Calculated properties

Crystal & Symmetry & Functional & HSE06 VBM valley splitting [meV] \\
\hline
Cs3Tl(TeO3)2 & P-3 & HSE06 with spin-orbit coupling & 0.000 \\
NaLa(SO4)2·H2O & P3121 & HSE06 with spin-orbit coupling & 0.000 \\